Calculated properties

perovskite NdO<sub>3</sub>Rh by r²SCAN → Fröhlich α (electrons) 1.84, electron-polaron binding energy E<sub>b</sub> 86 meV, effective mass of the electron polaron 4.0 m₀, hole–LO-phonon Fröhlich coupling α<sub>h</sub> 1.30, E<sub>bind</sub> of the hole polaron 60 meV, polaron mass for holes 2.3 m₀
lead iron plutonium oxide Pb<sub>2</sub>FePuO<sub>8</sub> (Cmmm) by r2SCAN shifted to the HSE06 gap → refractive index in the long-wavelength limit 2.35, optical permittivity ε<sub>opt</sub> 5.51, 589 nm refractive index 2.50, optical anisotropy Δn in the long-wavelength limit 0.240, birefringence at a wavelength of 589 nm 0.278, threshold energy for direct absorption of 1 per micrometer 2.64 eV
Ba-Zn-Al compound Ba<sub>4</sub>Zn<sub>4</sub>Al (P4<sub>2</sub>/n) by r²SCAN → mean Ba Bader volume 34.1 Å^3, mean Zn Bader volume 35.0 Å^3, mean Al Bader volume 24.1 Å^3
Cs2CuPdO4 (Amm2) by r2SCAN shifted to the HSE06 gap → RI at 589 nm (along a) 0.01, n<sub>b</sub>(589 nm) 1.63, RI at 589 nm (along c) 2.17
B<sub>6</sub>HfO<sub>18</sub>Sr<sub>7</sub> (R-3), evaluated at temperature T = 300 K by r²SCAN → lattice heat conductivity 1.1 W/(m K), monoisotopic lattice thermal conductivity 1.1 W/(m K), lattice thermal conductivity at a crystallite size of 100 nm 0.99 W/(m K), thermal diffusivity due to phonons 0.50 mm²/s, C<sub>V</sub>/V 2.15 MJ/(m³ K), anharmonic linewidth/frequency (heat-capacity-weighted, %) 5.2
film of NiAl(110) on Si-terminated Ti<sub>3</sub>SiC<sub>2</sub>(0001) by r2SCAN+rVV10 → work of separation 3.07 J m⁻², interfacial work of adhesion (bounded above by 2γ of the metal) 3.07 J m⁻², equilibrium wetting angle θ<sub>eq</sub> 58 degrees, interfacial separation 1.88 angstrom
Ba-In-Sn compound Ba<sub>4</sub>In<sub>3</sub>Sn (Pmm2) by r²SCAN → formation enthalpy -0.63 eV per atom
calcium gold silicide Ca<sub>5</sub>Au<sub>6</sub>Si<sub>4</sub> (Cm) by r²SCAN → Ca-3d N(E<sub>F</sub>) per eV per Ca atom 0.35, Au-5d N(E<sub>F</sub>) per eV per Au atom 0.075, Si-3p N(E<sub>F</sub>) per eV per Si atom 0.38
AgBO<sub>4</sub>Zn<sub>2</sub> (I-42m) by r²SCAN → formation enthalpy -1.63 eV per atom
Mn3Co (Fm-3m) by MEAM (force field) → lowest ω<sub>opt</sub>(Γ) (< 0 if imaginary) 167.0 1/cm
VNi12Al3 (P4/mmm) by r²SCAN → magnetic moment per atom 0.11 Bohr magnetons per atom
La<sub>2</sub>LiMgRu<sub>2</sub>Si<sub>4</sub> (C222) by HSE → electronic density of states near the Fermi level (within about 0.2 eV) 0.537 states/eV per atom